Simulation summary

Calculations on BiAuK (space group P6₃/mmc, No. 194) with hybrid DFT (HSE06) yield a ρ of 7.12 g/cc and an energy relative to competing phases of 90 meV/atom.

Measurements on VP (P63/mmc) find a density of 4.993 g/cm³ (X-ray). Calculations on NiAs-type vanadium phosphide (spin-restricted) with DFT (r2SCAN) yield a ρ of 5.12 g/cc, an E_coh per atom of 4.92 eV/atom and a DOS(EF) of 0.606 per eV per atom.

Calculations on Ca2Fe3Sb2O12 (space group C2/m) with r²SCAN+U yield a ρ of 4.58 g/cc and an energy relative to competing phases of 79 meV/atom.

Calculations on GaLa₃ (space group Cmcm, No. 63) with DFT (r2SCAN) yield a ρ of 6.03 g/cc, an E_coh per atom of 3.99 eV/atom and a DOS(EF) of 1.15 per eV per atom.

With DFT (r2SCAN), we obtain for ZrY₂Se₅ (space group Pnma, No. 62) a ρ of 5.87 g/cc, an energy relative to competing phases of 42 meV/atom and an E_coh per atom of 5.24 eV/atom.

Calculations on Re₃Ta₄Si (space group I4/mcm, No. 140) with DFT (r2SCAN) yield a ρ of 16.88 g/cc, an energy relative to competing phases of 256 meV/atom, an E_coh per atom of 7.68 eV/atom and a DOS(EF) of 0.58 per eV per atom.

With r²SCAN+rVV10, we obtain for ScLaSi (space group I4/mmm, No. 139) a ρ of 4.61 g/cc, an energy relative to competing phases of -23 meV/atom, an E_coh per atom of 5.13 eV/atom and a DOS(EF) of 0.55 per eV per atom.

With DFT (r2SCAN), we obtain for In₄SiF₈ (space group P-1, No. 2) a ρ of 4.84 g/cc, an energy relative to competing phases of 15 meV/atom and an E_coh per atom of 4.11 eV/atom.

In the lab, CoSiO3 (orthopyroxene, Pbca) shows a density of 4.222 g/cm³. Calculations on cobalt metasilicate (space group C2/c, No. 15) with r²SCAN+U yield a ρ of 4.11 g/cc and an energy relative to competing phases of 13 meV/atom.

Calculations on S₃Cl (space group P-1, No. 2) with r²SCAN+D4 yield a ρ of 2.10 g/cc and an energy relative to competing phases of 115 meV/atom.

Calculations on AcPtP (space group P63/mmc) with DFT (r2SCAN) yield a ρ of 11.00 g/cc, an energy relative to competing phases of -81 meV/atom, an E_coh per atom of 5.68 eV/atom and a DOS(EF) of 0.21 per eV per atom.

With DFT (PBE), we obtain for In₂Ti₂Li (space group I4/mmm, No. 139) a ρ of 5.84 g/cc, an energy relative to competing phases of 42 meV/atom, an E_coh per atom of 3.52 eV/atom and a DOS(EF) of 0.82 per eV per atom.

Calculations on NiGa5 (space group I4/mcm) with DFT (r2SCAN) yield a ρ of 7.16 g/cc, an E_coh per atom of 3.29 eV/atom and a DOS(EF) of 0.21 per eV per atom.

Calculations on ordered AgBi₃Te₂.₅S₂.₅ (space group Pm, No. 6) with DFT (PBE) yield a ρ of 6.90 g/cc and an E_coh per atom of 2.88 eV/atom.

Calculations on Zn₂Pt₅Mn₃ (space group P4/m, No. 83) with DFT (r2SCAN) yield a ρ of 14.55 g/cc, an energy relative to competing phases of 6 meV/atom, an E_coh per atom of 4.81 eV/atom and a DOS(EF) of 0.22 per eV per atom.

With DFT (r2SCAN), we obtain for TiFeP (space group Pnma) a ρ of 5.93 g/cc, an energy relative to competing phases of -80 meV/atom, an E_coh per atom of 5.23 eV/atom and a DOS(EF) of 0.58 per eV per atom.

In the lab, V2O5 (Pmmn) shows a density of 3.35 g/cm³ (298 K). In the lab, V2O5 (orthorhombic, Pmmn) shows a cohesive energy of 3802 kJ/mol (atomization energy at 0 K). With DFT (r2SCAN), we obtain for vanadia (space group Fdd2, No. 43) a ρ of 2.37 g/cc, an energy relative to competing phases of 49 meV/atom and an E_coh per atom of 5.79 eV/atom.

With r²SCAN+rVV10, we obtain for Tl2PdSe2 (space group Cmcm) a ρ of 8.45 g/cc and an E_coh per atom of 3.31 eV/atom.

With DFT (r2SCAN), we obtain for KInMo2O8 (space group P-3m1) (no spin) a ρ of 3.70 g/cc and an E_coh per atom of 5.24 eV/atom.

With DFT (r2SCAN), we obtain for Fe4CoNiIr2 (space group R-3m) a ρ of 11.87 g/cc, an energy relative to competing phases of 66 meV/atom, an E_coh per atom of 5.41 eV/atom and a DOS(EF) of 1.06 per eV per atom.

When BaVS3 (hexagonal, P63/mmc) is measured, the density is 4.28 g/cm³ (X-ray diffraction). Calculations on BaVS3 (space group Cmc21) with r²SCAN+rVV10 yield a ρ of 4.22 g/cc, an energy relative to competing phases of 3 meV/atom and an E_coh per atom of 4.96 eV/atom.

Calculations on CuSr₂O₂Br (space group R-3m, No. 166) with optB86b-vdW yield a ρ of 4.39 g/cc.

Calculations on Eu₂HOBr (space group Cmme, No. 67) with DFT (r2SCAN) yield a ρ of 6.35 g/cc, an energy relative to competing phases of 38 meV/atom, an E_coh per atom of 4.29 eV/atom and a DOS(EF) of 0.11 per eV per atom.

With DFT (r2SCAN), we obtain for RuTh₂C₂ (space group I4/mmm, No. 139) a ρ of 10.70 g/cc and an E_coh per atom of 7.03 eV/atom.